Simulation summary

Co2SiGe (Cm), +0.8% uniaxial strain along [001] by MACE-MPA-0 (machine-learned potential) => volume per atom 12.6 Å³ per atom
triclinic Y₆NiBr₁₀ (P1̄) by r2SCAN+rVV10 => elastic stiffness constant C11 53.3 GPa, elastic stiffness constant C12 11.2 GPa, elastic stiffness constant C13 9.6 GPa, elastic stiffness constant C22 56.2 GPa, elastic stiffness constant C23 12.1 GPa, elastic stiffness constant C33 46.9 GPa
tetragonal NiGaS₂ (P4̄m2) by r²SCAN => magnitude of e²qQ/h at the Ga site 3.09 MHz, highest zero-field quadrupole resonance frequency of the Ga nuclei 1.54 MHz, Vzz at the S nucleus -6.89 ×10²¹ V/m², (Vxx − Vyy)/Vzz at the S site 0.70, magnitude of e²qQ/h at the S site 11.6 MHz, highest zero-field quadrupole resonance frequency of the S nuclei 6.24 MHz
monoclinic WO₃ (P2₁/c), -3% uniaxial strain along [100] by HSE06 => softest optical mode frequency at q = 0 (negative if unstable) 39.90 cm⁻¹